Crystal  Space group  Case  Functional  Electron-phonon mass enhancement parameter λ at the r2SCAN level, after any spin-orbit coupling correction
CuPd2Zr  No. 59  spin-orbit: if heavy  linear response in r2SCAN  0.22